Calculated properties

Sr2TaWO6 (Fm-3m) | r2SCAN+U | net magnetic moment: 0.00 μB/formula unit
Co2PtV (#123) | DFT-r2SCAN (remark: doubtful) | net magnetic moment: 0.86 μB/formula unit
CoGa2Mn (#139) | DFT-PBE | net magnetic moment: 0.00 μB/formula unit
LiBeBN2 (P2/m) | DFT-r2SCAN | net magnetic moment: 0.00 μB/formula unit
LaSb2 (lanthanum diantimonide) (#63) | DFT-r2SCAN | net magnetic moment: 0.00 μB/formula unit
CuSc2Se4 (#227) | r2SCAN+rVV10 | net magnetic moment: 0.00 μB/formula unit
CdO4Sb2 (#60) | r2SCAN+D4 | net magnetic moment: 0.00 μB/formula unit
B2Fe2Mo (#127) | DFT-r2SCAN | net magnetic moment: 0.00 μB/formula unit
Ba2CuNiO4 (#121) | DFT-PBE | net magnetic moment: 0.55 μB/formula unit
AsCdNa (#62) | HSE06+D3 | net magnetic moment: 0.00 μB/formula unit
Pt2RbS3 (#166) | HSEsol | net magnetic moment: 0.00 μB/formula unit
ZrGaAl2 (I4/mmm) | DFT-r2SCAN | net magnetic moment: 0.00 μB/formula unit
RbReO4 (rubidium perrhenate) (#60) | DFT-r2SCAN | net magnetic moment: 0.00 μB/formula unit
Cu3Pb (P4/nmm) | DFT-r2SCAN | net magnetic moment: 0.00 μB/formula unit
CoIr2Sc3 (#65) | DFT-PBEsol | net magnetic moment: 0.32 μB/formula unit
LiNpS4Ti (#74) | DFT-r2SCAN | net magnetic moment: 4.00 μB/formula unit
FeCo7 (Pmmm) | LAK | net magnetic moment: 15.63 μB/formula unit
CrPd4Ti (#12) | DFT-r2SCAN (remark: not the ground state) | net magnetic moment: 3.13 μB/formula unit
Co3NTl (#221) | DFT-PBE (remark: another spin order may be lower) | net magnetic moment: 2.97 μB/formula unit
β-HfNBr (R-3m) | DFT-HSE06 | net magnetic moment: 0.00 μB/formula unit
CuMnOs8 (#164) | DFT-r2SCAN | net magnetic moment: 0.00 μB/formula unit
F3InTa (#14) | DFT-r2SCAN | net magnetic moment: 0.00 μB/formula unit
MnPt (#123) | DFT-PBEsol (remark: not the ground state) | net magnetic moment: 4.26 μB/formula unit
AlCrFeScTe6 (#2) | r2SCAN+rVV10 | net magnetic moment: 0.00 μB/formula unit
Ge16O56VY15 (#8) | DFT-r2SCAN (remark: the magnetic order is undecided) | net magnetic moment: 2.00 μB/formula unit
Co3Ru4Al (Im-3m) | DFT-r2SCAN | net magnetic moment: 11.08 μB/formula unit
Be3Cd4P16PdSn8 (#82) | DFT-r2SCAN | net magnetic moment: 0.00 μB/formula unit
PbSb2O6 (P-31m) | r2SCAN+rVV10 | net magnetic moment: 0.00 μB/formula unit
CrFrS2 (#166) | DFT-PBEsol (remark: another spin order may be lower) | net magnetic moment: 3.0 μB/formula unit
Ba2O6PbTe (#12) | r2SCAN+rVV10 | net magnetic moment: 0.00 μB/formula unit
CuGdOS (#129) | DFT-r2SCAN | net magnetic moment: 0.00 μB/formula unit
CoNi2PZr (#216) | r2SCAN+rVV10 | net magnetic moment: 1.52 μB/formula unit